{"formula": "trigonal ZrSeTe", "sg": "No. 156", "case": "ultrathin sheet, 2 monolayers", "xc": "PBE+D3(BJ)", "cleavage energy [J m-2]": 0.51}
{"formula": "rhombohedral InGaS2 (indium gallium sulfide)", "sg": "No. 160", "case": "ultrathin sheet, 3 monolayers", "xc": "PBE+D3(BJ)", "cleavage energy [J m-2]": 0.32}
{"formula": "trigonal InGaSeTe", "sg": "No. 156", "case": "ultrathin sheet, 1L nanosheet", "xc": "DFT (LDA)", "cleavage energy [J m-2]": 0.29}
{"formula": "monoclinic Bi2Sb4Se3Te6", "sg": "No. 12", "case": "ultrathin sheet, 1L nanosheet", "xc": "PBE+D3(BJ)", "cleavage energy [J m-2]": 0.43}
{"formula": "hexagonal gallium(II) telluride", "sg": "No. 194", "case": "ultrathin sheet, 1L nanosheet", "xc": "DFT (LDA)", "cleavage energy [J m-2]": 0.20}
{"formula": "O1-NiO2", "sg": "P-3m1", "case": "sheet, 3 layers", "xc": "r2SCAN+rVV10", "cleavage energy [J m-2]": 0.39}
{"formula": "Fe2AsCl", "sg": "P4mm", "case": "sheet, 2 layers", "xc": "rev-vdW-DF2", "cleavage energy [J m-2]": 0.38}
{"formula": "monoclinic TiMo2VTe8 (titanium molybdenum vanadium telluride)", "sg": "No. 6", "case": "ultrathin sheet, 2 monolayers", "xc": "PBE+D3(BJ)", "cleavage energy [J m-2]": 0.75}